Computed values

* AlCuEr2 (Fm-3m): r2SCAN+rVV10 volume of the conventional unit cell 341.9 Å³, number of formula units Z 4, volume per atom 21.37 Å³
* NiW3 (Fm-3m): PET-OMat-S (machine-learned potential) volume of the conventional unit cell (Z = 4) 240.6 Å³, volume per atom 15.04 Å³
* Cl6MnRb2Ti (Pmma): r2SCAN+U+rVV10 volume of the conventional unit cell (20 atoms) 523.0 Å³
* CsNa2O6RbTi2 (Amm2): GGA-PBEsol volume of the conventional unit cell 364.5 Å³, number of formula units Z 2, volume per atom 15.19 Å³